Simulation summary

[r2SCAN+rVV10 with HSE06 band edges] cubic AlP(100)/tetragonal SrO₂(001): valence offset (film less substrate) = 0.80 eV, conduction offset (film less substrate) = -1.64 eV
[r2SCAN+rVV10 with HSE06 band edges] Pbam PbZrO3(011) on Fm-3m CsH(111): valence offset (film less substrate) = -1.43 eV, conduction offset (film less substrate) = -1.12 eV